At the PBEsol+DMFT level, intermetallic CoNi<sub>5</sub> (P-62m) (using the CoPd<sub>5</sub> cell parameters) shows a largest persistent d-electron local moment in the paramagnet of 1.774 Bohr magnetons and a maximum equal-time d-shell moment of 1.952 Bohr magnetons.
At the r2SCAN level, NbWCr4 (F-43m) shows a small-sphere absorption in water over the 400–700 nm range of 8.0 μm²/μm³ and a small-sphere absorption in water over the 700–1350 nm range of 3.0 μm²/μm³.
At the r2SCAN+rVV10 level, La<sub>2</sub>Te<sub>4</sub>SeS (Amm2) shows a center-to-center distance between adjacent layers in the bulk of 12.72 Å and a shortest interlayer contact of 4.31 Å.
At the Stillinger-Weber (force field) level, Cd<sub>5</sub>SeTe<sub>4</sub> (R3m) shows a mean atomic volume of 32.7 Å³ per atom.
At the r2SCAN level, a (101)-oriented surface of PdO<sub>2</sub> (palladium oxide) (P4<sub>2</sub>/mnm) (terminated by O over Pd) shows an E<sub>vac</sub> − E<sub>F</sub> of 6.55 eV.
According to r2SCAN, Ba2ErCu4O8 (Cmmm) (remark: 4f levels left out) has a calculated band gap E<sub>g</sub> of 0.00 eV.
At the r2SCAN+rVV10 level, UMn2Tl3Te6 (C2/m) shows a net magnetization of 0.00 μB per atom.
At the PET-MAD-S 1.6 (machine-learned potential) level, Hg<sub>2</sub>SnSiAs<sub>4</sub> (I-4) (+2% biaxial strain parallel to (001), zero out-of-plane strain) (remark: without LO-TO splitting) shows a top zone-centre optical mode of 340 cm^-1.
According to r2SCAN, AgGa<sub>3</sub>(BO<sub>3</sub>)<sub>4</sub> (R32) has a net magnetization of 0.10 μB per atom.
At the r2SCAN level, SrPt2In3 (Cmcm) shows a number of 5d electrons per platinum atom in filled states of 9.1, a barycentre of the filled part of the Pt 5d band referenced to the Fermi energy of -3.45 eV, a number of 5s electrons per indium atom in filled states of 1.2, a barycentre of the filled part of the In 5s band referenced to the Fermi energy of -6.05 eV, a number of 5p electrons per indium atom in filled states of 2.2 and a barycentre of the filled part of the In 5p band referenced to the Fermi energy of -3.36 eV.
According to r2SCAN+rVV10, C<sub>11</sub>H<sub>15</sub>N<sub>3</sub>OS (P-1) has a closest H–N contact distance of 1.05 Å, a closest C–H contact distance of 1.09 Å, a closest C–N contact distance of 1.16 Å, a closest C–O contact distance of 1.24 Å, a distance between nearest carbon atoms of 1.39 Å and a closest C–S contact distance of 1.74 Å.
At the r2SCAN level, Ta<sub>4</sub>NiH<sub>5</sub> (tantalum nickel hydride) (I-4m2) shows a net magnetization of 0.00 μB per atom.
At the r2SCAN level, PuCu2ErO2S2 (P4mm, #99) shows an E above hull of 52 meV/atom and a calculated density of 8.62 g/cm3.
At the MN12-L level, Ba<sub>3</sub>WO<sub>6</sub> (barium tungsten oxide) (Fm-3m) shows a calculated smallest valence-to-conduction band gap at the same k-point of 3.218 eV.
According to r2SCAN+U and HSE06, Co<sub>3</sub>V<sub>2</sub>O<sub>8</sub> (cobalt vanadium oxide) (Cmc2<sub>1</sub>) has a wavenumber ν̃ of the most intense IR line of 783 cm^-1, a band strength A of the most intense IR absorption of 2515 km/mol, a summed IR intensity ΣI_IR of 11070 km/mol and a maximum polar-mode LO frequency ω<sub>LO</sub> of 924 cm^-1.
At the r2SCAN level, In impurity on the Ga site at the Au(001)/GaAs(001) interface (2D concentration of 1.56×10¹⁴ atoms per cm²) (remark: an idealized interface; this method failed its lab check on Si and Ge) shows an E<sub>seg</sub> (relative to bulk GaAs) of -0.32 eV and a change in the conduction-band Schottky barrier with dopant segregation (doped − undoped) of 0.02 eV.